Calculations on orthorhombic SbNS$_2$Cl$_6$ (space group No. 71) (under 1 GPa) with PET-OMat-S+D3(BJ) (machine-learned potential) yield a lowest optical phonon at the zone centre (negative if imaginary) of -52.38 cm⁻¹. Calculations on cubic AlCoMn$_2$ (space group No. 216) with PBEsol+SOC yield a largest spin moment on one atom of 3.056 μB and a largest orbital moment on one atom, in size of 0.061 μB. Calculations on a monoclinic SnNb$_2$O$_6$(100)/cubic Ba$_2$MgWO$_6$(111) junction with r2SCAN+rVV10 yield a work of separation of 1.10 J/m², a shortest distance across of 1.96 Å and an interface dipole of 2.04 eV. Calculations on a-Sb$_{17}$Ge$_9$Se$_{64}$Te$_{10}$ with r2SCAN+rVV10 (remark: a learned potential made the glass; this method failed its lab check; its conductivities tend to be low) yield a Allen-Feldman thermal conductivity (600 K) of 0.149 W/(m K). With optB86b-vdW, we obtain for monoclinic NiCoFeB$_3$ (space group No. 8) a density of states within about 0.4 eV of the Fermi level of 0.501 states/eV per atom, a spin polarisation near the Fermi level of -7.53 % and a largest spin moment on one atom of 0.852 μB. With r2SCAN+rVV10, we obtain for monoclinic IrCo$_3$Te$_8$ (space group No. 12) an electrons per atom (filled shells, Co 3d) of 8.0, a band centre from the Fermi level (filled shells, Co 3d) of -1.59 eV, an electrons per atom (filled shells, Ir 5d) of 8.1, a band centre from the Fermi level (filled shells, Ir 5d) of -2.93 eV, an electrons per atom (filled shells, Te 5s) of 1.9 and a band centre from the Fermi level (filled shells, Te 5s) of -11.56 eV. With DFT-r2SCAN, we obtain for tetragonal AgMo$_2$Hf$_3$ (space group No. 123) a width of hyperbolic range of 0.00 eV and a mean interband ε2 from 800 to 2500 nm of 48. Calculations on cubic MnFr$_2$Cl$_6$ (space group No. 225) with r2SCAN+U+rVV10 yield a volume of 30.1 Å³ per atom. Calculations on tetragonal TiCu$_2$Ag$_2$S$_4$ (space group No. 121) with DFT-r2SCAN yield an elastic constant (C11) of 103 GPa, an elastic constant (C12) of 40.8 GPa, an elastic constant (C13) of 50.4 GPa, an elastic constant (C33) of 92.3 GPa, an elastic constant (C44) of 15.8 GPa and an elastic constant (C66) of 33.5 GPa. With DFT-r2SCAN, we obtain for monoclinic Ru$_2$CaSr$_3$O$_9$ (space group No. 14) a distance to the next valence band of its spin of 0.00 eV. Calculations on tetragonal RhRu$_4$FeSc$_4$ (space group No. 83) with DFT-r2SCAN yield a density of 7.88 g/cm³, an energy above competing phases of 41 meV/atom, a cohesive energy of 5.68 eV/atom and a states at Fermi level of 0.50 per eV per atom. Calculations on CMn2 (space group C2/m) (spins up-down-up-down) with DFT-HSE06 yield a magnetic moment of 0.05 μB per atom. Calculations on a-Ge$_{38}$S$_{62}$ with DFT-HSE06 (remark: a learned potential made the glass) yield a calculated gap without tail states of 2.815 eV. With r2SCAN+U, we obtain for tetragonal MnF$_3$ (manganic fluoride) (space group No. 136) a mean spins with what they induce (Mn) of 4 μB. Calculations on orthorhombic Fe$_4$Bi$_2$O$_9$ (100) (space group No. 55) (outermost layer Bi, subsurface FeO, from the bulk band edges) with DFT-HSE06 yield a surface ionization energy of 5.55 eV. Calculations on cubic Rh$_6$Ti$_2$B (space group No. 225) with optPBE-vdW yield a density of states within about 0.4 eV of the Fermi level of 0.566 states/eV per atom. With SCAN, we obtain for tetragonal Ru$_2$CeSi$_2$ (space group No. 139) a lattice constant a of 4.180 Å and a lattice constant c of 9.630 Å. Experiment gives it a = 4.192, c = 9.78 Å (ThCr2Si2 type). Calculations on rhombohedral RbZn$_2$BO$_3$Cl$_2$ (space group No. 155) with DFT-r2SCAN yield a powder d of 0.42 pm/V, a largest d with pump and harmonic polarised alike of 0.61 pm/V and a Miller ratio of 0.155 pm/V. Calculations on rhombohedral SnVO$_2$ (space group No. 166) with DFT-HSE06 yield a calculated band gap of 0.00 eV. With DFT-r2SCAN, we obtain for triclinic Fe$_{13}$Ge$_2$ (11$\bar{2}$) (space group No. 2) a surface energy of 2.15 J/m². Calculations on Ba6Ir2In (space group Immm) with DFT-r2SCAN yield a formation energy of -0.25 eV per atom. With DFT-r2SCAN, we obtain for rhombohedral ZnIr$_2$Ba (space group No. 160) a mean Bader charge (Ba) of 1.31 e, a mean Bader charge (Ir) of -0.77 e and a mean Bader charge (Zn) of 0.22 e. Calculations on orthorhombic NbCuK$_2$S$_4$ (space group No. 70) with DFT-r2SCAN yield a formation energy of -1.24 eV per atom. Calculations on monoclinic Fe$_2$K$_4$Cs$_2$O$_5$ (space group No. 12) with r2SCAN+U yield a magnetic moment of 0.00 μB per atom.